DFT results

r²SCAN gives intermetallic TbCu4Al8 (I4/mmm) an interband part of Im ε(ω) at a photon energy of 0.5 eV of 78, an interband part of Im ε(ω) at a photon energy of 0.75 eV of 76, an interband part of Im ε(ω) at a photon energy of 1 eV of 51, an interband part of Im ε(ω) at a photon energy of 1.25 eV of 49, an interband part of Im ε(ω) at a photon energy of 1.5 eV of 39 and an interband part of Im ε(ω) at a photon energy of 2 eV of 33.

r²SCAN+rVV10 predicts that Ra3ThTe7 (radium thorium telluride) (Imm2) has a computed E_gap of 0.55 eV.